First-principles data

formula	space group	theory	S_vib(50 K) [J/(mol K)]	S_vib(100 K) [J/(mol K)]	S_vib(200 K) [J/(mol K)]	S_vib(298 K) [J/(mol K)]	S_vib(600 K) [J/(mol K)]	S_vib(1000 K) [J/(mol K)]	lab value
stannite GaZn2CuS4	-	DFT (r2SCAN)	24.0	74.4	165.6	233.6	365.6	465.6	-
SnCa5Te6	C2/m, no. 12	r2SCAN+rVV10	78	209	390	504	709	862	-
anhydrite-type sodium perchlorate (NaClO4)	-	DFT (r2SCAN)	18.0	51.0	100.8	137.4	218.4	288.0	standard entropy 142.3 J/(mol K) (298 K)
CaAl12Si4O27	P-3	DFT (r2SCAN)	9	53	251	480	1060	1575	-
NaBC6H3F5	P2_1, no. 4	r2SCAN+rVV10	32	78	163	235	411	576	-
MnCo3O8	R-3m, no. 166	r2SCAN+U+rVV10	7	28	89	157	326	469	-
MoO5P	P4/n, no. 85	r2SCAN+U+rVV10	4.9	22.4	67.2	107.1	200.2	280.7	-
MnCa4F10	R-3m, no. 166	r2SCAN+U	16	78	230	352	596	782	-
UOF4	R3m	DFT (r2SCAN)	30.0	69.0	133.8	180.6	274.8	348.6	-
KBr	Pm-3m	r2SCAN+rVV10	16.8	42.4	74.2	93.6	128.2	153.6	KBr (Fm-3m): standard entropy 95.94 J/(mol K) (single crystal, 298.15 K, adiabatic calorimetry)
ordered Mg0.5Zn0.5Te	Pmn2_1, no. 31	r2SCAN+rVV10	14.0	32.8	60.8	79.2	113.0	138.4	-
BiSbS3	Pnma, no. 62	r2SCAN+rVV10	31.5	75.0	142.0	188.0	272.0	335.5	-
KAs4O6Br	P6/mmm, no. 191	r2SCAN+rVV10	46	119	235	323	505	652	-
vacancy-ordered double perovskite cesium hafnium iodide (Cs2HfI6)	-	r2SCAN+rVV10	144.9	271.8	418.5	506.7	662.4	776.7	-
CuBiLa2S5	Pnma, no. 62	DFT (r2SCAN)	42.3	117.0	237.6	318.6	470.7	584.1	-
Ni16Mg6As7	Fm-3m, no. 225	DFT (r2SCAN)	61	261	632	890	1378	1743	-
gallium(II) sulfide (GaS)	P-6m2, no. 187	r2SCAN+rVV10	6.0	18.2	40.6	57.4	90.2	115.2	GaS (P63/mmc): standard entropy 13.8 cal/(mol K) (298 K)
Pd2Si	P-62m	DFT (r2SCAN)	12.3	35.1	73.2	99.6	149.7	187.5	-
GaLi3Cs2O4	Ibam, no. 72	DFT (r2SCAN)	32	80	168	241	395	517	-
zinc-blende cadmium oxide (CdO)	-	DFT (r2SCAN)	9.0	22.0	42.4	58.2	90.2	115.0	CdO (rock-salt): standard entropy 54.8 J/(mol K) (298 K)
SnMgAsP	I2_12_12_1, no. 24	r2SCAN+rVV10	15.6	42.4	90.0	124.4	190.4	240.8	-
CoCaSrN2	C2/m, no. 12	DFT (r2SCAN)	9.5	34.5	84.0	122.5	201.5	263.5	-
CuYBaS3	Cmcm, no. 63	DFT (r2SCAN)	23.4	70.2	148.2	201.6	302.4	378.0	-
CrBeDy3S7	P6_3, no. 173	DFT (r2SCAN)	34	103	238	337	533	683	-
Sn4Zr5	P6_3/mcm, no. 193	DFT (r2SCAN)	32.4	113.4	240.3	324.0	477.9	591.3	-
Ba2YAg5Se6	C2/m	r2SCAN+rVV10	119	280	494	629	869	1047	-
Ru3Ba6O14	P3, no. 143	DFT (r2SCAN)	90	239	483	662	1026	1309	-
holmium arsenate (HoAsO4)	I4_1/amd, no. 141	DFT (r2SCAN)	7.2	30.0	78.0	118.2	204.6	276.6	-
NiBr2	R-3m	r2SCAN+U+rVV10	12.9	40.8	83.7	111.6	162.9	200.7	standard entropy 122 J/(mol K)
FeBi2CaO6	R3, no. 146	r2SCAN+U	23	70	167	245	404	528	-
Cu[B(OH)4]Cl	P4/n	DFT (r2SCAN)	11	40	98	148	271	381	-
UBa2Li2S5	C2/m, no. 12	DFT (r2SCAN)	38	109	230	317	483	609	-